Task: estimate the the study of a magnetic slab (r2SCAN) result for MnCuS2 (space group I-42d).
Answer: bulk-to-surface increase in magnetic moment Δμ of the most strongly magnetic species -0.21 μB